Calculated properties

Sc5Ge3 in P63/mcm by r2SCAN, with independent particles → film's extinction coefficient k at 365 nm 2.01, film's refractive index n at 365 nm 2.21
LiTi3O6 in Cm by r2SCAN, with independent particles → film's extinction coefficient k at 365 nm 0.09, film's refractive index n at 365 nm 2.77
tetragonal Nb2O3Ti in P4/mmm by r2SCAN, with independent particles → film's extinction coefficient k at 365 nm 2.23, film's refractive index n at 365 nm 1.97
pyrochlore Gd2O7Ti2 by r2SCAN with the gap of HSE06, with independent particles → film's extinction coefficient k at 365 nm 0.00, film's refractive index n at 365 nm 2.45
rhombohedral AgCuO2 in R-3m by r2SCAN+U with the gap of HSE06, with independent particles → film's extinction coefficient k at 365 nm 2.20, film's refractive index n at 365 nm 2.50
trigonal GeOTm in P-3m1 by r2SCAN with the gap of HSE06, with independent particles → film's extinction coefficient k at 365 nm 1.78, film's refractive index n at 365 nm 4.06
orthorhombic Cu4Si2Y in Cmmm by r2SCAN, with independent particles → film's extinction coefficient k at 365 nm 2.39, film's refractive index n at 365 nm 2.35
cubic B6Mg in Pm-3m by r2SCAN with the gap of HSE06, with independent particles → film's extinction coefficient k at 365 nm 0.28, film's refractive index n at 365 nm 3.71
trigonal MgPd3Y2 in P-3m1 by r2SCAN, with independent particles → film's extinction coefficient k at 365 nm 1.57, film's refractive index n at 365 nm 2.05